First-principles data

crystal; space group; functional; result
Nb; Im-3m; BLYP; unit cell volume (2 atoms) 37.74 Å³
CdCu2S2SiTe2; Fmm2; HISS+SOC; "unit cell volume 749.0 Å³; number of formula units Z 4"
rhombohedral BaTiO3; R3m; GGA-PBEsol; unit cell volume (hexagonal axes, Z = 3) 190.4 Å³
Mg2Ga2Sb2TeSe; Pm; r²SCAN+rVV10; unit cell volume (8 atoms) 233.8 Å³
GeO2; Pbca; TPSS; "unit cell volume 235.2 Å³; number of atoms in the cell 24; volume per atom 9.799 Å³"
β-N4Si3; P63/m; SevenNet-l3i5 (machine-learned potential); unit cell volume (Z = 2) 148.6 Å³
Bi6La5Y; C2/m; r²SCAN+rVV10; "unit cell volume 851.8 Å³; number of formula units Z 2; volume per atom 35.49 Å³"
HfSTaTe3; P3m1; r²SCAN+D3(BJ); "unit cell volume 159.6 Å³; number of atoms in the cell 6"
CsYFeS3; Cmcm; r²SCAN+rVV10; "unit cell volume 639.8 Å³; number of atoms in the cell 24"
Li2AgIn; F-43m; r²SCAN; "unit cell volume 279.0 Å³; number of formula units Z 4; volume per atom 17.44 Å³"
Al2IrLi; Fm-3m; GGA-PBE; "unit cell volume (16 atoms) 221.4 Å³; volume per atom 13.84 Å³"
Co2FeNi15Y6; R3m; GGA-PBE; "unit cell volume (hexagonal axes) 1040 Å³; number of atoms in the cell 72"
LiScSe2; P-3m1; MACE-MPA-0+D3(BJ) (machine-learned potential); "unit cell volume 78.82 Å³; number of formula units Z 1"
B20 MnSi; P213; GGA-PBEsol; "unit cell volume 89.37 Å³; number of formula units Z 4"
InMg2Pt2Zn; P-4m2; r²SCAN; unit cell volume (Z = 1) 118.7 Å³
ordered Zn0.25Cd0.75S; P-43m; vdW-DF; "unit cell volume 207.8 Å³; number of atoms in the cell 8; volume per atom 25.98 Å³"